[r2SCAN+U] La3YFe4O12 [Pm]: La 5d electron count per atom (filled states) = 1.2, La 5d-band center vs. VBM (occupied states) = -2.99 eV, La 4f electron count per atom (filled states) = 0.2, La 4f-band center vs. VBM (occupied states) = -2.05 eV, Y 4d electron count per atom (filled states) = 1.1, Y 4d-band center vs. VBM (occupied states) = -2.94 eV